Simulation summary

Sr4Sb2O (I4mm); SevenNet-0+D3(BJ) (machine-learned potential) (remark: doubtful); unit cell volume (Z = 2): 415.9 Å³; volume per atom: 29.70 Å³
MgZrCr (P4/nmm); r2SCAN meta-GGA; unit cell volume: 118.2 Å³; number of atoms in the cell: 6
Al5P2As2Sb (R3m); PET-OMAD-S (machine-learned potential); unit cell volume (hexagonal axes, 30 atoms): 688.9 Å³
GeBiSbSe4 (I-4m2); DFT (PBEsol); unit cell volume: 364.7 Å³; number of formula units Z: 2; volume per atom: 26.05 Å³
lithium gallium diselenide (Pmn2_1); PET-OMat-S+D3(BJ) (machine-learned potential); unit cell volume: 183.6 Å³; number of atoms in the cell: 8
Co4Se5S3 (R3); r2SCAN meta-GGA; unit cell volume (hexagonal axes): 547.5 Å³; number of formula units Z: 3
YPt2Ge2 (I4/mmm); r2SCAN meta-GGA; unit cell volume (Z = 2): 185.0 Å³; volume per atom: 18.50 Å³
chalcopyrite silver selenogallate (I-42d); PET-MAD-S 1.6+D3(BJ) (machine-learned potential); unit cell volume (Z = 4): 390.5 Å³
Nb5Pb3 (Cmmm); DFT (PBEsol); unit cell volume: 317.1 Å³; number of formula units Z: 2; volume per atom: 19.82 Å³
Nd2CuS4 (I4/mmm); PET-OMat-S (machine-learned potential); unit cell volume (Z = 2): 299.1 Å³
SrGeCrNbO6 (F-43m); MACE-MPA-0 (machine-learned potential); unit cell volume (Z = 4): 508.9 Å³; volume per atom: 12.72 Å³
NbWSnP (Imm2); r2SCAN meta-GGA; unit cell volume (Z = 2): 142.3 Å³